First-principles data

[r²SCAN] CuZn2GeSe4 (space group I-42m): Ge 4p orbital occupancy per atom = 2.0, Se 4p orbital occupancy per atom = 4.8, band center ε_4p − EF of occupied Se states = -4.01 eV
[r²SCAN] hexagonal ZrO (space group P-62m), (10-11) surface: r2SCAN-calculated energy of nondissociative adsorption of NH3 = -1.25 eV
[r2SCAN+rVV10] a-Al-Lu-Si-O-N (cation ratio Al:Lu:Si = 56:33:11, N/(N+O) = 0.5) (remark: a learned potential made the glass): vibrational specific heat (harmonic, T = 100 K) = 0.144 J/g·K, vibrational specific heat (harmonic, T = 150 K) = 0.226 J/g·K, vibrational specific heat (harmonic, T = 200 K) = 0.298 J/g·K, vibrational specific heat (harmonic, T = 250 K) = 0.357 J/g·K, vibrational specific heat (harmonic, T = 300 K) = 0.403 J/g·K, vibrational specific heat (harmonic, T = 400 K) = 0.465 J/g·K
[r²SCAN] AlIn2P3 (space group I-4m2): electron effective mass in the ab plane = 0.14 m₀, effective electron mass in the c direction = 0.24 m₀
[r²SCAN] Mo5NbW4 (space group P4/mmm): interband ε2 at 3 eV = 23, interband ε2 at 5 eV = 24
[r²SCAN] Zr4PtGa3 (space group Pmm2): 4d-projected local density of states at the Fermi level per eV per zirconium atom = 0.88, 5d-projected local density of states at the Fermi level per eV per platinum atom = 0.24, 4s-projected local density of states at the Fermi level per eV per gallium atom = 0.011, 4p-projected local density of states at the Fermi level per eV per gallium atom = 0.20
[r2SCAN + SOC] rubidium cadmium bromide (space group Pnma), CB electrons: max. power factor/τ (T = 300 K) = 2.4 ×10¹⁰ W/(m K² s), max. power factor/τ (T = 600 K) = 6.5 ×10¹⁰ W/(m K² s), max. power factor/τ (T = 900 K) = 11 ×10¹⁰ W/(m K² s)
[r²SCAN] Na2BaSnO4 (space group I-42m): minimum Sn–O interatomic distance = 1.97 Å, minimum Na–O interatomic distance = 2.27 Å, minimum Ba–O interatomic distance = 2.76 Å
[r2SCAN+rVV10] Sb3Sn (space group R-3m) (remark: metallic, and in good metals electrons carry most of the heat): B/G ratio = 1.69, vl = 3.03 km s⁻¹, shear sound velocity = 1.74 km s⁻¹, mean sound speed = 1.94 km s⁻¹, θ_Debye = 186 K, minimum lattice contribution to the thermal conductivity = 0.38 W/(m·K)
[r2SCAN+rVV10] CsGd2Ag3Se5 (space group Cmcm), 155Gd Mössbauer spectrum: Gd IS (vs. SmPd3 source) = 0.56 mm/s, Mössbauer quadrupole coupling of gadolinium = -2.07 mm/s, Vzz at the Gd nucleus = -4.69 ×10²¹ V/m², Gd quadrupolar asymmetry parameter ηQ = 0.94
[r²SCAN] Cr4CuGaSe8 (space group F-43m): bulk modulus B0 = 79 GPa
[r²SCAN] HfVPd6 (space group P4/mmm): Js = 0.16 T, P(EF) = 59 %